{"compound": "tetragonal Co2B", "space_group": "I4/mcm, #140", "system": "magnetic ordering: ferromagnetic", "method": "LDA", "remark": "doubtful: it includes the strain energy of another functional's geometry", "ΔHf [eV atom⁻¹]": -0.38}
{"compound": "tetragonal AgHg2InTe4(110) surface", "space_group": "I-42m, #121", "method": "r²SCAN", "surface formation energy [J m-2]": 0.22}
{"compound": "cubic TiCu3", "space_group": "Pm-3m, #221", "system": "lattice parameters set to TiPd3 values", "method": "PBEsol", "softest optical mode frequency at q = 0 (negative if unstable) [cm-1]": 96.78}
{"compound": "94HfO2·6MgO glass", "method": "r2SCAN+rVV10", "remark": "a learned potential made the glass", "κ_min (Cahill-Pohl, 300 K) [W/m·K]": 0.93, "high-temperature minimum thermal conductivity (Cahill model) [W/m·K]": 1.0, "longitudinal wave velocity [km s⁻¹]": 4.90, "shear wave speed [km s⁻¹]": 2.50}